Calculated properties

Task: estimate the r²SCAN+rVV10 result for MnSiF₆ [No. 148].
Answer: cell volume (hexagonal axes) 272.6 Å³ and number of formula units Z 3

Q: What does PBEsol give for CsNaMnH₆ [No. 216]?
A: The cell volume is 567.8 Å³ and the number of atoms in the cell is 36.